Simulation summary

Formula  Space group  System  Functional  Remark  Result
orthorhombic La3Ni4Si4 (114) surface  Immm  terminated by Si over Si and LaNi  r²SCAN  -  azimuthally averaged tensile surface stress 0.5 N/m
hexagonal EuCuAs  P63/mmc  -  r²SCAN  -  average net Bader charge per Eu atom 1.37 e; average net Bader charge per Cu atom -0.15 e; average net Bader charge per As atom -1.21 e
Ba(110)/orthorhombic perovskite-type LaScO3(100)  -  -  r²SCAN+rVV10 with HSE06 band edges  -  electron injection barrier 1.27 eV
tetragonal Cu4TiTe4  I-42m  conduction-band electrons  r²SCAN + spin-orbit coupling  The undoped crystal's own electrons and holes change the coefficient by 10 μV/K or more up to 10¹⁹ per cm³ at 900 K, and the second set's often at heavier doping and lower temperature too. Those values hang on the gap, and on giving electrons and holes the same relaxation time. r2SCAN usually makes a gap too narrow. HSE06 gives these bands a gap of 1.47 eV  Seebeck coefficient at 600 K and a carrier concentration of 1e+18 cm⁻³ -692 μV K⁻¹; Seebeck coefficient at 600 K and a carrier concentration of 1e+19 cm⁻³ -495 μV K⁻¹; Seebeck coefficient at 600 K and a carrier concentration of 1e+20 cm⁻³ -301 μV K⁻¹; Seebeck coefficient at 600 K and a carrier concentration of 1e+21 cm⁻³ -138 μV K⁻¹
monoclinic YMn5Al7  Cm  -  r²SCAN  -  heat of formation -0.32 eV atom⁻¹
PaPt5  F-43m  -  r²SCAN  -  electronic density of states N(EF) with SO coupling 0.44 per eV per atom
Co5Ir7  Cmmm  -  HSE06  doubtful: the cell isn't fully relaxed  density of electronic states g(E) within roughly 0.4 eV on either side of the Fermi level 0.609 states/eV per atom; degree of spin polarisation around EF 8.21 %; highest spin magnetic moment among all atomic sites 2.291 μB
cubic BAs(110) on a monoclinic Ca3WO6(10-1) substrate  -  -  r²SCAN+rVV10  -  W_sep 1.61 J/m2; minimum interfacial distance 1.44 angstrom; interface dipole potential step ΔV 2.19 eV
orthorhombic PrCo2In (001) surface  Pmma  terminated by In over Pr  r²SCAN  -  surface energy 0.68 J/m2
TiTeSe2O8  Ibca  -  DD-RSH-CAM with spin-orbit coupling  -  calculated Eg 4.94 eV
monoclinic HfO2  P21/c  Sn on Hf's site next to a vacancy of O  r²SCAN  -  metastable (2+/1+) level relative to the valence band maximum 2.48 eV; metastable (1+/0) level relative to the valence band maximum 2.00 eV
tetragonal Zn5In2Te8 (301) surface  I-4m2  -  r²SCAN+rVV10  may be polar  surface energy 0.49 J/m2
rhombohedral Ba3Lu4O9  R3  valence-band holes  r²SCAN + spin-orbit coupling  The holes are so heavy that they may hop rather than move in bands, which the calculation assumes  Seebeck coefficient at 300 K and a carrier concentration of 1e+18 cm⁻³ 714 μV K⁻¹; Seebeck coefficient at 300 K and a carrier concentration of 1e+19 cm⁻³ 517 μV K⁻¹; Seebeck coefficient at 300 K and a carrier concentration of 1e+20 cm⁻³ 324 μV K⁻¹; Seebeck coefficient at 300 K and a carrier concentration of 1e+21 cm⁻³ 150 μV K⁻¹
gamma-MnO(OH)  P21/c  at 600 K  r²SCAN+U  -  median phonon MFP for thermal transport 17 nm; median group speed of heat-conducting phonon modes 3.9 km/s; median heat-carrier lifetime 3.9 ps
Mn5Si3-type pentatitanium trisilicide  -  dilute solid solution of magnesium  r²SCAN  it replaces Ti; with a chemical potential of -0.71 eV for the replaced atom  enthalpy of dissolution of the solute from its elemental form 0.72 eV
K2MgMnF6  P4/mmm  -  r²SCAN+U  -  calculated Eg 4.59 eV
antifluorite sodium monosulfide  -  -  HSE06  -  calculated min. direct gap 3.57 eV
Ni2AuAl  P4/mmm  -  r²SCAN  -  Ni 3d partial density of states at the Fermi level per eV per Ni atom 0.38; Au 5d partial density of states at the Fermi level per eV per Au atom 0.053; Al 3p partial density of states at the Fermi level per eV per Al atom 0.12
hexagonal MgCrB4  P6/mmm  -  r²SCAN  -  average volume per atom 8.7 A^3/atom
triclinic Tl(NO3)2  P1  -  r²SCAN  -  shear elastic modulus 6.0 GPa; Young's modulus E 15.0 GPa; negative ratio of transverse to axial strain 0.26; ρ 4.14 g/cc; K 9.9 GPa; universal elastic anisotropy (AU) 1.5
monoclinic Cs2Mg2Te3  C2/m  -  ensemble Monte Carlo (on r²SCAN's valleys corrected by HSE06)  -  relative decrease in electron velocity between the peak-velocity field and twice that field 15 %; electron vd,max 0.85 10⁷ cm/s; field strength at which the electron drift velocity rises to 90% of its maximum 82 kV/cm; electron drift mobility in the field direction from Monte Carlo simulation 110 cm²/Vs; mean electron energy ⟨E⟩ (F = 100 kV/cm) 0.216 eV; average electron velocity over the first 50 nm at 100 kV/cm 0.95 10⁷ cm/s
tetragonal CuMnAs  P4/nmm  (001)-plane biaxial strain: -1%  r²SCAN  not the ground state; doubtful: it relaxed to a cell whose proportions differ from the given one's by over 8%  frequency of the lowest Γ-point optical mode (negative values denote imaginary frequencies) 73.43 cm⁻¹
CsKSe  R-3m  -  PBEsol  -  Hill shear modulus 6.72 GPa; E_VRH 17.49 GPa; Poisson's ratio νH in the Hill approximation 0.301; aggregate compressional wave velocity VP 2.678 km/s; vt (polycrystal) 1.428 km/s
rhombohedral ZnSnF6 (zinc hexafluorostannate)  R-3  Li_{Zn} center  r²SCAN with HSE06 band edges  further charges may be stable  emission FWHM at 300 K for electron capture in charge state 0 0.85 eV
rhombohedral Na2Sn(OH)6 (disodium tin hexahydroxide)  R-3  valence-band holes  HSE06 + spin-orbit coupling  The holes are so heavy that they may hop rather than move in bands, which the calculation assumes  largest ratio of power factor to scattering time at 300 K 14 ×10¹⁰ W/(m K² s); largest ratio of power factor to scattering time at 600 K 13 ×10¹⁰ W/(m K² s); largest ratio of power factor to scattering time at 900 K 15 ×10¹⁰ W/(m K² s)
rhombohedral Na4BaP2  R-3m  -  r²SCAN+rVV10  -  electron effective mass m* 0.20 mₑ
Pa-3 ZnSe2(100) on P42/mnm GeO2(100)  -  -  r²SCAN+rVV10 with HSE06 band edges  -  valence band offset ΔEv (positive if lower in GeO2) 3.20 eV; conduction band offset ΔEc (positive if lower in GeO2) 1.11 eV
rhombohedral LaMg3Bi3  R-3  La_{i} center, at the defect's most favorable μ limit  r²SCAN+rVV10 with HSE06 band edges  -  defect formation energy at mid-gap 0.15 eV
triclinic Hf2ON2  P1  -  r²SCAN  -  electron density-of-states effective mass 0.66 mₑ; conduction band effective density of states Nc at 300 K 1.4e+19 per cm³; splitting between the lowest and second-lowest conduction bands 0.63 eV; valence-band hole effective mass 2.4 mₑ; hole density-of-states effective mass 4.5 mₑ; effective density of states in the valence band at 300 K 2.4e+20 per cm³
monoclinic Ti2Fe3Co2  Cm  -  MACE-MPA-0 (machine-learned potential)  -  B0 180 GPa
rhombohedral Tl3Y3NpS8  R-3m  -  r²SCAN+rVV10  -  electron effective mass m* 4.30 mₑ
hexagonal RbAlPH  P63mc  (0001)-plane biaxial strain: -3%  LDA  -  calculated Eg 1.77 eV